First-principles data

Task: estimate the r2SCAN result for Ba3P6O6N8 [P-3, No. 147].
Answer: 1D u_rms(Ba) at 0 K 0.038 Å, 1D u_rms(P) at 0 K 0.038 Å, 1D u_rms(O) at 0 K 0.056 Å and 1D u_rms(N) at 0 K 0.053 Å

Task: estimate the r2SCAN result for Y15GdO24 [C2, No. 5].
Answer: 1D u_rms(Gd) at 0 K 0.030 Å, 1D u_rms(Y) at 0 K 0.034 Å and 1D u_rms(O) at 0 K 0.055 Å

Q: What does r²SCAN+U give for TiYO3 [Cc, No. 9]?
A: The 1D u_rms(Y) at 0 K is 0.035 Å, the 1D u_rms(Ti) at 0 K is 0.040 Å and the 1D u_rms(O) at 0 K is 0.054 Å.

Q: What does r²SCAN+rVV10 give for MnAl2Te4 [I-4]?
A: The 1D u_rms(Mn) at 0 K is 0.052 Å, the 1D u_rms(Al) at 0 K is 0.055 Å and the 1D u_rms(Te) at 0 K is 0.042 Å.

Q: What does r2SCAN give for glauberite Na2CaS2O8?
A: The 1D u_rms(Na) at 0 K is 0.072 Å, the 1D u_rms(Ca) at 0 K is 0.051 Å, the 1D u_rms(S) at 0 K is 0.045 Å and the 1D u_rms(O) at 0 K is 0.066 Å.

Task: estimate the r2SCAN result for L21 AlMnRh2.
Answer: 1D u_rms(Rh) at 0 K 0.033 Å, 1D u_rms(Mn) at 0 K 0.039 Å and 1D u_rms(Al) at 0 K 0.048 Å

Q: What does r²SCAN+rVV10 give for HfCl4 [P2/c, No. 13]?
A: The 1D u_rms(Hf) at 0 K is 0.039 Å and the 1D u_rms(Cl) at 0 K is 0.064 Å.

Task: estimate the r2SCAN result for rock-salt LiBr.
Answer: 1D u_rms(Li) at 0 K 0.112 Å and 1D u_rms(Br) at 0 K 0.051 Å

Q: What does r²SCAN+U give for Sr4FePtO8 [Cmmm]?
A: The 1D u_rms(Sr) at 0 K is 0.040 Å, the 1D u_rms(Fe) at 0 K is 0.037 Å, the 1D u_rms(Pt) at 0 K is 0.025 Å and the 1D u_rms(O) at 0 K is 0.063 Å.

Task: estimate the r2SCAN result for Sr2TiO9P2 [Cc, No. 9].
Answer: 1D u_rms(Sr) at 0 K 0.043 Å, 1D u_rms(Ti) at 0 K 0.039 Å, 1D u_rms(P) at 0 K 0.039 Å and 1D u_rms(O) at 0 K 0.058 Å

Task: estimate the r2SCAN result for Sc5GeTe4 [I4/m, No. 87].
Answer: 1D u_rms(Sc) at 0 K 0.051 Å, 1D u_rms(Ge) at 0 K 0.043 Å and 1D u_rms(Te) at 0 K 0.038 Å

Q: What does r2SCAN give for Na2O2 [P-62m]?
A: The 1D u_rms(Na) at 0 K is 0.061 Å and the 1D u_rms(O) at 0 K is 0.063 Å.

Q: What does r2SCAN give for Cr2Se3 [P-31c, No. 163]?
A: The 1D u_rms(Cr) at 0 K is 0.043 Å and the 1D u_rms(Se) at 0 K is 0.040 Å.

Q: What does r2SCAN give for Ca5SeS4 [C2/m]?
A: The 1D u_rms(Ca) at 0 K is 0.050 Å, the 1D u_rms(Se) at 0 K is 0.042 Å and the 1D u_rms(S) at 0 K is 0.052 Å.

Q: What does r²SCAN+rVV10 give for olivine-type Ca2GeS4?
A: The 1D u_rms(Ca) at 0 K is 0.055 Å, the 1D u_rms(Ge) at 0 K is 0.042 Å and the 1D u_rms(S) at 0 K is 0.056 Å.

Q: What does r²SCAN+U give for NiSbAsO6 [P-31c, No. 163]?
A: The 1D u_rms(Ni) at 0 K is 0.041 Å, the 1D u_rms(Sb) at 0 K is 0.029 Å, the 1D u_rms(As) at 0 K is 0.032 Å and the 1D u_rms(O) at 0 K is 0.050 Å.

Task: estimate the r2SCAN result for CuBaP [P-6m2, No. 187].
Answer: 1D u_rms(Ba) at 0 K 0.039 Å, 1D u_rms(Cu) at 0 K 0.048 Å and 1D u_rms(P) at 0 K 0.052 Å

Task: estimate the r2SCAN result for BaPH [R3m, No. 160].
Answer: 1D u_rms(Ba) at 0 K 0.042 Å, 1D u_rms(P) at 0 K 0.061 Å and 1D u_rms(H) at 0 K 0.164 Å

Task: estimate the r2SCAN result for antifluorite Li2S.
Answer: 1D u_rms(Li) at 0 K 0.088 Å and 1D u_rms(S) at 0 K 0.053 Å

Task: estimate the r2SCAN result for spinel Rh2CdO4.
Answer: 1D u_rms(Cd) at 0 K 0.037 Å, 1D u_rms(Rh) at 0 K 0.029 Å and 1D u_rms(O) at 0 K 0.050 Å

Q: What does r²SCAN+rVV10 give for Bi3Te2S [P-3m1]?
A: The 1D u_rms(Bi) at 0 K is 0.039 Å, the 1D u_rms(Te) at 0 K is 0.040 Å and the 1D u_rms(S) at 0 K is 0.058 Å.

Q: What does r2SCAN give for La3MnFeS7 [P63]?
A: The 1D u_rms(La) at 0 K is 0.038 Å, the 1D u_rms(Mn) at 0 K is 0.050 Å, the 1D u_rms(Fe) at 0 K is 0.045 Å and the 1D u_rms(S) at 0 K is 0.053 Å.

Q: What does r2SCAN give for KSmHP3O10 [P-1]?
A: The 1D u_rms(K) at 0 K is 0.071 Å, the 1D u_rms(Sm) at 0 K is 0.033 Å, the 1D u_rms(H) at 0 K is 0.127 Å, the 1D u_rms(P) at 0 K is 0.042 Å and the 1D u_rms(O) at 0 K is 0.061 Å.

Q: What does r2SCAN give for Pt2TlSe3 [P-3m1, No. 164]?
A: The 1D u_rms(Tl) at 0 K is 0.042 Å, the 1D u_rms(Pt) at 0 K is 0.033 Å and the 1D u_rms(Se) at 0 K is 0.040 Å.

Q: What does r2SCAN give for Nb6SrK2Cl18 [R-3, No. 148]?
A: The 1D u_rms(K) at 0 K is 0.084 Å, the 1D u_rms(Sr) at 0 K is 0.047 Å, the 1D u_rms(Nb) at 0 K is 0.037 Å and the 1D u_rms(Cl) at 0 K is 0.058 Å.

Task: estimate the r2SCAN result for SrCaF2 [R-3m].
Answer: 1D u_rms(Sr) at 0 K 0.044 Å, 1D u_rms(Ca) at 0 K 0.056 Å and 1D u_rms(F) at 0 K 0.066 Å

Q: What does r2SCAN give for ScAuSrS3 [P21/m, No. 11]?
A: The 1D u_rms(Sr) at 0 K is 0.047 Å, the 1D u_rms(Au) at 0 K is 0.035 Å, the 1D u_rms(Sc) at 0 K is 0.048 Å and the 1D u_rms(S) at 0 K is 0.052 Å.

Q: What does r²SCAN+rVV10 give for ScCuBaTe2Se [Cmcm, No. 63]?
A: The 1D u_rms(Ba) at 0 K is 0.041 Å, the 1D u_rms(Cu) at 0 K is 0.054 Å, the 1D u_rms(Sc) at 0 K is 0.051 Å, the 1D u_rms(Te) at 0 K is 0.038 Å and the 1D u_rms(Se) at 0 K is 0.042 Å.

Q: What does r²SCAN+rVV10 give for SnSc2Te4 [C2/m, No. 12]?
A: The 1D u_rms(Sc) at 0 K is 0.051 Å, the 1D u_rms(Sn) at 0 K is 0.048 Å and the 1D u_rms(Te) at 0 K is 0.041 Å.

Q: What does r²SCAN+rVV10 give for ScAgBaTe3 [P21/m, No. 11]?
A: The 1D u_rms(Ag) at 0 K is 0.048 Å, the 1D u_rms(Ba) at 0 K is 0.042 Å, the 1D u_rms(Sc) at 0 K is 0.051 Å and the 1D u_rms(Te) at 0 K is 0.040 Å.

Task: estimate the r²SCAN+rVV10 result for full-Heusler AuBa2Sb.
Answer: 1D u_rms(Ba) at 0 K 0.043 Å, 1D u_rms(Au) at 0 K 0.050 Å and 1D u_rms(Sb) at 0 K 0.042 Å

Q: What does r²SCAN+rVV10 give for Bi2Se3 [P21/m, No. 11]?
A: The 1D u_rms(Bi) at 0 K is 0.039 Å and the 1D u_rms(Se) at 0 K is 0.047 Å.